formula  symmetry  theory  result
Co2Ni2Ru  C2/m, monoclinic  SevenNet-l3i5 (machine-learned potential)  cell volume V 113.5 Å³; number of formula units Z 2; volume per atom 11.35 Å³
W2Ru2CuAl3  P4mm  DFT-r2SCAN  cell volume V 115.8 Å³; number of atoms in the cell 8
Zn3(AsO4)(BO3)  Pna21  DFT-r2SCAN  cell volume V 529.9 Å³; number of atoms in the cell 48
Ba2In2OP2  I4/mmm, tetragonal  DFT-r2SCAN  cell volume V 354.3 Å³; number of atoms in the cell 14
KNaTe2Zn  I-4m2, tetragonal  DFT-PBEsol  cell volume V 304.1 Å³; number of formula units Z 2
LuCoAl  Pnma  DFT-r2SCAN  cell volume V 202.4 Å³; number of atoms in the cell 12
AsPd5Tl  P4/mmm, tetragonal  r2SCAN+rVV10  cell volume V 115.1 Å³; number of formula units Z 1
Sb2GaP2As  I-4m2  DFT-PBEsol  cell volume V (Z = 2) 306.3 Å³; volume per atom 25.52 Å³
SiSn  P3m1, trigonal  DFT (LDA)  cell volume V 524.4 Å³; number of formula units Z 10
half-Heusler GeHfPt  F-43m, cubic  DFT (LDA)  cell volume V (12 atoms) 222.4 Å³; volume per atom 18.53 Å³
ZrTi2Nb6  C2/m  DFT-r2SCAN  cell volume V (Z = 2) 329.8 Å³
Ag2AlInPd2Zr2  P-4m2, tetragonal  MACE-MPA-0 (machine-learned potential)  cell volume V 146.5 Å³; number of formula units Z 1; volume per atom 18.32 Å³
HfO8Ti2V  Cmm2, orthorhombic  PET-OMat-S (machine-learned potential)  cell volume V 266.8 Å³; number of atoms in the cell 24; volume per atom 11.12 Å³
Au3F4IrO  P-1, triclinic  DFT-r2SCAN  cell volume V 810.5 Å³; number of atoms in the cell 54
MgNiO7P2  C2, monoclinic  r2SCAN+U  cell volume V 474.3 Å³; number of atoms in the cell 44
YZrBi  P4/nmm  OFR2  cell volume V (6 atoms) 155.6 Å³; volume per atom 25.93 Å³